When HfSSe (No. 160) is calculated with r2SCAN+rVV10, the cell volume (hexagonal axes) is 212.6 Å³ and the number of formula units Z is 3.
We ran r2SCAN+D3(BJ) on Ga2In2Se3Te (No. 160) and found that its cell volume V (hexagonal axes) is 682.5 Å³, its number of formula units Z is 3 and its volume per atom is 28.44 Å³.
We ran DFT (r2SCAN) on WTaSi (No. 46) and found that its unit cell volume (Z = 4) is 182.8 Å³.
We ran DFT (r2SCAN) on NbZnN (No. 25) and found that its cell volume (Z = 25) is 912.8 Å³ and its volume per atom is 12.17 Å³.
We ran PET-MAD-S 1.6 (machine-learned potential) on cubic perovskite calcium titanate and found that its cell volume V (5 atoms) is 57.09 Å³.
We ran r2SCAN+rVV10 on C9H8O4 (No. 2) and found that its unit cell volume is 396.1 Å³ and its number of formula units Z is 2.
We ran DFT (r2SCAN) on CsBr2F (P4/mmm) and found that its conventional cell volume is 134.4 Å³ and its number of atoms in the cell is 4.
We ran DFT (r2SCAN) on Hf2Mn2CSi2 (No. 139) (remark: doubtful) and found that its unit cell volume is 191.0 Å³ and its number of formula units Z is 2.